We ran GGA-PBEsol on Cr2Mn (Cmcm) (+1.6% biaxial strain in the (010) plane, other dimensions held) and found that its lowest optical phonon at the zone centre (negative if imaginary) is 112.6 cm⁻¹. We ran r²SCAN on Zr5ZnSb9 (P4/n) and found that its electrons per atom (filled shells, Zr 4d) is 3.2, its band centre from the Fermi level (filled shells, Zr 4d) is -2.18 eV, its electrons per atom (filled shells, Zn 3d) is 9.9, its band centre from the Fermi level (filled shells, Zn 3d) is -7.74 eV, its electrons per atom (filled shells, Sb 5s) is 1.6 and its band centre from the Fermi level (filled shells, Sb 5s) is -9.55 eV. When a (110) slab of AgHg2GaS4 (I-42m) (outermost layer a half-occupied layer of Hg, subsurface S) is calculated with r²SCAN, the tensile surface stress averaged over directions is 0.3 N/m. We ran PET-OMat-S (machine-learned potential) on Ta3Ir3RuAl (I4/mmm) and found that its shear modulus (Hill average) is 96.06 GPa, its Young's modulus (Hill average) is 255.0 GPa, its highest zone-centre vibration of the computed cell is 351.6 cm⁻¹, its energy of mixing from Ta3Ru4Al and Ta3Ir4Al in the P4/mmm structure is 14.39 meV/atom, its Poisson's ratio (Hill average) is 0.327 and its longitudinal speed of sound in a polycrystal is 4.736 km/s. We ran r²SCAN on SrPb2Cl6 (Pnnm) and found that its volume is 33.7 Å³/atom. When La6In2CO (Fm-3m) is calculated with r²SCAN, the states at the Fermi level is 0.45 per eV per atom. When Rb3K2IO6 (C2/m) is calculated with r²SCAN, the electron mass (at 7° from the normal to the ab plane) is 0.46 m_e, the electron mass (at 7° from a) is 0.49 m_e and the electron mass (along b) is 0.53 m_e. We ran r²SCAN on CuAl3Se5 (P1) (remark: signs depend on the cell's orientation) and found that its Pockels coefficient (r42) is 0.41 pm/V, its Pockels coefficient (r51) is -0.37 pm/V, its Pockels coefficient (r32) is -0.30 pm/V, its Pockels coefficient (r43) is -0.29 pm/V, its Pockels coefficient (r11) is 0.21 pm/V and its Pockels coefficient (r33) is -0.09 pm/V. We ran r²SCAN on Li2B3O4F3 (P2_12_12_1) (remark: signs depend on the cell's orientation) and found that its Pockels coefficient (r52) is -0.34 pm/V, its Pockels coefficient (r63) is -0.31 pm/V and its Pockels coefficient (r41) is -0.15 pm/V. We ran Meep, on r2SCAN+U on Fe2O2(TeO3) (P2_1/c) (gap: own, wavelength: 365, period: 100, width: 30, height: 150) and found that its wire-grid extinction ratio at 365 nm is 9.5 dB and its wire-grid transmittance at 365 nm is 79 %. When a (010) slab of Cu3Ti-type Cu3Sn (outermost layer a half-occupied layer of Cu, subsurface CuSn) is calculated with r²SCAN, the work function is 4.48 eV. We ran SCAN0 on Mo3S3Se2Te (Cm) (+1.5% biaxial strain in the (001) plane, other dimensions held) and found that its computed band gap is 1.88 eV. We ran r2SCAN+rVV10 on Tl2PbS2 (P-3m1) and found that its states at Fermi level with spin-orbit coupling is 0.014 per eV per atom. We ran r²SCAN on La3Au9In2 (Immm) and found that its plasma frequency is 3.59 eV, its rms Fermi velocity is 5.03 ×10⁵ m/s, its resistivity times mean free path is 20.9 ×10⁻¹⁶ Ω m², its lowest plasma frequency is 3.35 eV, its highest plasma frequency is 3.98 eV and its resistivity times mean free path along best axis is 17.2 ×10⁻¹⁶ Ω m². We ran r2SCAN with HSE06 band edges on a Sn substitutional on Bi in SrBi6O4(PO4)4 (P-1) (site 2i at 0.19 0.7 0.67, in the growth that favours it most) (remark: further charges may be stable) and found that its formation energy with Fermi level in mid gap is 1.21 eV. When TiMoTe3F (P3m1) is calculated with r2SCAN+rVV10 and HSE06, the highest polar longitudinal frequency is 406 cm-1. We ran r2SCAN+rVV10 on amorphous Ga68In25Zn7 oxide (remark: a learned potential made the glass) and found that its Cahill-Pohl minimum thermal conductivity at 300 K is 0.96 W/(m K), its Cahill-Pohl minimum thermal conductivity at high temperature is 1.1 W/(m K), its longitudinal speed of sound is 5.12 km/s and its transverse speed of sound is 2.68 km/s. We ran r2SCAN+rVV10 shifted to the HSE06 gap on Li2TcI6 (R-3) and found that its refractive index at long wavelengths is 2.51, its electronic permittivity is 6.32, its refractive index at 589 nm is 3.53, its birefringence at long wavelengths is 0.008, its birefringence at 589 nm is 0.485 and its onset of direct absorption at 1 per μm is 1.88 eV. When LaRuGa5 (P4/mmm) is calculated with GGA-PBEsol, the elastic constant C44 is 61.02 GPa, the Poisson's ratio (Hill average) is 0.248, the longitudinal speed of sound in a polycrystal is 4.767 km/s, the transverse speed of sound in a polycrystal is 2.761 km/s and the elastic Debye temperature is 341.8 K. When a Na antisite on the Mg site in Na14Mg2Te9 (P-3) (in the growth that favours it most) is calculated with r2SCAN+rVV10 with HSE06 band edges (remark: further charges may be stable), the formation energy with Fermi level in mid gap is 0.35 eV. We ran r²SCAN on Co2RuGa4 (I4/mmm) and found that its absorption of a small sphere in water (400 to 700 nm) is 26 μm²/μm³ and its absorption of a small sphere in water (700 to 1350 nm) is 5.2 μm²/μm³. When Im-3m Cr(100) on a Fm-3m PtSn2(110) substrate is calculated with r2SCAN+rVV10, the work of separation is 2.31 J/m², the shortest distance across is 2.64 Å and the contact potential is -0.80 eV. We ran r2SCAN+U on Ra4YbMn3O12 (R-3m) and found that its magnetisation is 0.041 T and its spin polarisation at Fermi level is 96 %. We ran r2SCAN+rVV10 with HSE06 band edges on Fm-3m HfC(100) on F-43m AgI(100) (remark: this method failed a lab check: a barrier's change between two metals on one substrate) and found that its electron barrier is 1.12 eV and its hole barrier is 1.16 eV.